Simulation summary

| crystal | space group | functional | mean interband ε2 from 800 to 2500 nm |
|---|---|---|---|
| CoGa2In | Cmcm | r2SCAN meta-GGA | 28 |
| BaCaCuSi3 | Fmmm | r2SCAN meta-GGA | 14 |
| IrTeSe4 | C2/m | r2SCAN+rVV10 | 17 |
| GaMn4Ti5 | P4/mmm | r2SCAN meta-GGA | 31 |
| Hf5Ge2Si2 | Cmce | r2SCAN meta-GGA | 30 |
| Li2La2Rh4B | I4/mmm | r2SCAN meta-GGA | 22 |
| Al3RhY2 | R-3m | r2SCAN meta-GGA | 44 |
| S8ScY6 | Fm-3m | r2SCAN meta-GGA | 5.8 |
| BaPt4B4 | I4/m | r2SCAN meta-GGA | 34 |
| C2Cr4GeIn | P-6m2 | r2SCAN meta-GGA | 27 |
| CaGaSi | I4_1md | r2SCAN meta-GGA | 13 |
| Ca2P3Pd | Fmmm | r2SCAN meta-GGA | 9.1 |
| Ag5Mg3 | Cmmm | r2SCAN meta-GGA | 12 |
| CuPd6Zn5 | Cmmm | r2SCAN meta-GGA | 15 |
| Ba2PdRh | P2_1/m | r2SCAN meta-GGA | 8.8 |
| Mo2VW | P4/mmm | r2SCAN meta-GGA | 31 |